First-principles data

Crystal  Symmetry  Case  Theory  Remark  Result
RuYNaH₆  F-43m  interstitial ruthenium (Ruᵢ)  r2SCAN with HSE06 band edges  further charges may be stable  transition level above valence band (+2/+1) 2.50 eV; transition level below conduction band (+2/+1) 1.44 eV; transition level above valence band (+1/0) 2.87 eV; transition level below conduction band (+1/0) 1.08 eV; transition level above valence band (0/-1) 3.80 eV; transition level below conduction band (0/-1) 0.15 eV
MnVNb₂  Fm-3m  -  MACE-MPA-0 (machine-learned potential)  -  lowest optical phonon at the zone centre (negative if imaginary) 180.6 cm⁻¹
stannite CuZn2GaSe4  I-42m  Mg on Cu's site, in the growth that favours it most  r2SCAN with HSE06 band edges  -  formation energy with Fermi level in mid gap 0.31 eV
MgTe  R3m  -  HSE  -  electronic permittivity 4.99; refractive index 2.23; birefringence 0.016; reflectance below the gap 0.145; electronic polarisability 9.10 Å³ per formula unit